Computed values

At the PBE+D3 level, orthorhombic In₅GaAsBi₅ (#25) shows a unit cell volume (12 atoms) of 352.8 Å³.
According to SevenNet-l3i5 (machine-learned potential), triclinic ordered Si₀.₅Ge₀.₅O₂ (#1) has a unit cell volume (12 atoms) of 223.1 Å³.
At the WC level, trigonal In₄P₂AsSb (#156) shows a unit cell volume of 224.8 Å³ and a number of formula units Z of 1.
At the HSE06+D3 level, monoclinic arsenic(V) chloride (#12) shows a unit cell volume of 1025 Å³, a number of atoms in the cell of 36 and a volume per atom of 28.48 Å³.
At the DFT-PBEsol level, tetragonal Ba₂PbHfO₆ (#123) shows a unit cell volume (10 atoms) of 148.9 Å³.
At the HSE03 level, monoclinic Ta₃NbAs₄Se₄ (#6) shows a unit cell volume of 229.2 Å³, a number of formula units Z of 1 and a volume per atom of 19.10 Å³.
According to DFT (r2SCAN), monoclinic Al₃BiAs₂O₁₂ (#5) has a unit cell volume (36 atoms) of 515.5 Å³.
According to DFT-PBE, tetragonal Sc₂Ni₂In (#127) has a unit cell volume of 172.6 Å³ and a number of formula units Z of 2.
At the r2SCAN+rVV10 level, hexagonal baria (#194) shows a unit cell volume (Z = 4) of 165.0 Å³ and a volume per atom of 20.63 Å³.
According to r2SCAN+SOC, rhombohedral CuBiSe₂ (#160) has a unit cell volume (hexagonal axes) of 334.4 Å³ and a number of formula units Z of 3.
According to DFT (r2SCAN), hexagonal Eu₂AgAuSb₂ (#187) has a unit cell volume (6 atoms) of 162.2 Å³.
At the rVV10 level, monoclinic CdSn₃At₈ (#6) shows a unit cell volume of 512.3 Å³ and a number of formula units Z of 1.
At the r2SCAN+rVV10 level, β-technetium(III) chloride shows a unit cell volume of 340.8 Å³ and a number of atoms in the cell of 16.
According to r2SCAN+rVV10, rhombohedral ordered Sc₀.₅In₀.₅N (#166) has a unit cell volume (hexagonal axes, 12 atoms) of 144.0 Å³.
At the hybrid DFT (HSE06) level, tetragonal PdAuAgSn (#119) shows a unit cell volume (8 atoms) of 142.3 Å³ and a volume per atom of 17.78 Å³.
According to hybrid DFT (HSE06), cubic VMnGa₂ (#216) (remark: doubtful: a missing or small moment may come from starting with too little spin, or none) has a unit cell volume of 202.0 Å³, a number of formula units Z of 4 and a volume per atom of 12.62 Å³.
According to DFT (LDA), elemental ruthenium has a unit cell volume of 26.01 Å³ and a number of atoms in the cell of 2.
At the DFT (r2SCAN) level, NaPdPtZn3 (P-6m2) shows a unit cell volume of 102.7 Å³ and a number of atoms in the cell of 6.
According to SCAN, Cs3Bi2Br9 (P-3m1) has a unit cell volume (14 atoms) of 545.6 Å³ and a volume per atom of 38.97 Å³.
According to DFT (r2SCAN), orthorhombic SrLa₂O₄ (#62) has a unit cell volume (Z = 4) of 466.5 Å³.
At the DFT (r2SCAN) level, tetragonal beryllium molybdate (#82) shows a unit cell volume (12 atoms) of 229.2 Å³.
According to PET-OMAD-S (machine-learned potential), hexagonal beryllium (#194) has a unit cell volume (2 atoms) of 15.64 Å³.
According to r2SCAN+rVV10, monoclinic Cu₂HgSCl₂ (#12) has a unit cell volume of 501.8 Å³ and a number of formula units Z of 4.
According to r2SCAN+rVV10, CsBeBN2 (P1) has a unit cell volume of 283.2 Å³ and a number of formula units Z of 4.
At the r2SCAN+U level, orthorhombic Ca₂PuO₄ (#55) shows a unit cell volume of 200.6 Å³ and a number of atoms in the cell of 14.
According to DFT-PBEsol, monoclinic Ag₃TiF₇ (#8) has a unit cell volume of 297.0 Å³ and a number of atoms in the cell of 22.
At the DFT (LDA) level, cubic NbV₂ (#227) shows a unit cell volume (24 atoms) of 346.4 Å³.
According to DFT (LDA), hexagonal iron monosulfide (#194) has a unit cell volume (4 atoms) of 46.04 Å³.
According to hybrid DFT (HSE06), orthorhombic Mg₂Pb₃S₃Se₂ (#44) has a unit cell volume (Z = 2) of 485.9 Å³.
According to MACE-MPA-0 (machine-learned potential), hexagonal Zr₃Pt₂PdZn₃ (#189) has a unit cell volume (Z = 1) of 160.2 Å³ and a volume per atom of 17.80 Å³.
According to hybrid DFT (HSE06), CaAl2P2 (P63/mmc) has a unit cell volume (10 atoms) of 213.1 Å³ and a volume per atom of 21.31 Å³.
According to MS2, cubic TaCu (#221) has a unit cell volume (Z = 1) of 29.10 Å³ and a volume per atom of 14.55 Å³.